Calculated properties

Task: estimate the hybrid DFT (HSE06) result for NiAu₂Zn intermetallic (No. 225).
Answer: calculated energy gap 0.0 eV

Task: estimate the HSEsol result for SrRuZn intermetallic (No. 187) (remark: doubtful: it relaxed to a cell whose proportions differ from the given one's by over 8%).
Answer: calculated energy gap 0.0 eV

Q: What does DFT (r2SCAN) give for ordered Sc₇Zr₀.₅Ti₀.₅ (No. 38)?
A: The calculated energy gap is 0.0 eV.

Task: estimate the hybrid DFT (HSE06) result for manganese(IV) sulfate (Mn(SO₄)₂) (No. 12).
Answer: calculated energy gap 3.1 eV

Task: estimate the hybrid DFT (HSE06) result for CaRbSbCl₆ (No. 149).
Answer: calculated energy gap 4.5 eV

Q: What does HSE06, corrected for spin-orbit coupling give for 1T-platinum(IV) sulfide (No. 164) (remark: it relaxed far from the starting structure)?
A: The calculated energy gap is 2.4 eV.
When it is measured, the band gap is 0.95 eV.

Task: estimate the hybrid DFT (HSE06) result for yttrium scandium selenide (YScSe₃) (No. 146).
Answer: calculated energy gap 2.2 eV

Q: What does r²SCAN+rVV10 give for cesium manganese sulfide (Cs₂MnS₂) (No. 72)?
A: The calculated energy gap is 2.5 eV.

Q: What does DFT-PBEsol give for sodium copper indium selenide (NaCuIn₂Se₄) (No. 39)?
A: The calculated energy gap is 0.0 eV.

Task: estimate the hybrid DFT (HSE06) result for HfLi₂AsP (No. 156).
Answer: calculated energy gap 0.0 eV

Task: estimate the hybrid DFT (HSE06) result for the (110) facet of FeNi₅ intermetallic (No. 123) (6.9 Å thick film).
Answer: calculated energy gap 0.0 eV

Q: What does r²SCAN+U give for cupric fluoride (CuF₂) (No. 60)?
A: The calculated energy gap is 3.0 eV.

Task: estimate the hybrid DFT (HSE06) result for GeSiB₂As₄O₁₃ (No. 1).
Answer: calculated energy gap 5.8 eV

Task: estimate the DFT-PBEsol result for BaLa2Ir (R-3m).
Answer: calculated energy gap 0.0 eV

Q: What does DFT-PBEsol give for Mg₂Cd₂Se₃Te (No. 156)?
A: The calculated energy gap is 0.5 eV.

Q: What does hybrid DFT (HSE06) give for thallium strontium calcium bromide (Tl₂SrCaBr₆) (No. 146)?
A: The calculated energy gap is 5.0 eV.